We ran r²SCAN on NaInF3 in C2/m and found that its E_hull is 33 meV/atom, its atomization energy per atom is 3.91 eV/atom and its calculated density is 4.12 g cm⁻³. When Ca6Ga2N in Fm-3m is calculated with r²SCAN, the √⟨v_F²⟩ is 4.04 ×10⁵ m/s. When CuN2O6 in P-1 (at 300 K) is calculated with r2SCAN+rVV10, the lattice heat conductivity is 3.7 W m-1 K-1, the κ_L (isotopically pure) is 3.7 W m-1 K-1, the lattice thermal conductivity at a crystallite size of 100 nm is 3.0 W m-1 K-1, the phonon thermal diffusivity D_ph is 1.5 mm²/s, the constant-volume heat capacity is 2.43 MJ/(m³ K) and the mode-heat-capacity-weighted average anharmonic linewidth as a percentage of frequency is 2.9. We ran r2SCAN+rVV10 on Au3Ba8Cu in R-3m and found that its enthalpy of formation is -0.4 eV/atom.